Computed values

Calculations on Al at the Mg position (Al_Mg) in ordered Mg₀.₅Zn₀.₅Se₀.₅S₀.₅ in R3m, rhombohedral (in the growth that favours it most) with r2SCAN with HSE06 band edges yield an E_form (EF at midgap) of -0.29 eV. With r2SCAN+rVV10 with HSE06 band edges, we obtain for Re at the W position (Re_W) in ordered W₀.₅Mo₀.₅TeSe in P6̄m2, hexagonal (in the growth that favours it most) an E_form (EF at midgap) of 1.27 eV.